Calculated properties

crystal, space group, method, result
1T-zirconium disulfide, -, optB86b-vdW, volume of the conventional unit cell (3 atoms) 67.35 Å³
Sc2InYN4, P2/m, HSE06, volume of the conventional unit cell 99.49 Å³; number of formula units Z 1